First-principles data

## AcMn₂PaO₈ in I-4, No. 82
r2SCAN+U results
Curie–Weiss temperature: -0.081 K

## CdTcF₆ in R-3, No. 148
r²SCAN results
Curie–Weiss temperature: -1.2 K